We ran DFT-PBE on TaSi (Cmmm) and found that its unit-cell volume is 63.32 Å³ and its number of atoms in the cell is 4.
When Rb2SnAs2 (Ibam) is calculated with r2SCAN+rVV10, the cell volume V is 718.0 Å³, the number of atoms in the cell is 20 and the volume per atom is 35.90 Å³.
When Ba2HfFeO6 (Fm-3m) is calculated with CHGNet 0.3.0 (machine-learned potential), the unit cell volume (40 atoms) is 563.3 Å³.
We ran DFT-r2SCAN on CoZr2N2Se2 (R-3m) and found that its unit cell volume (hexagonal axes, 21 atoms) is 334.3 Å³.